Simulation summary

Formula & Space group & Theory & Unit cell volume (7 atoms) [Å³] & Volume per atom [Å³] \\
\hline
Mn-Pt-Ni compound MnPt$_{2}$Ni$_{4}$ & P$\bar{1}$ & r2SCAN & 88.38 & 12.63 \\